| formula | symmetry | functional | result |
|---|---|---|---|
| AgGa₃As₂Se₂ | Fmm2 | r2SCAN meta-GGA | unit cell volume (32 atoms) 765.4 Å³ |
| cubic PbHfO₃ | Pm3̄m | r2SCAN meta-GGA | cell volume (5 atoms) 69.42 Å³ |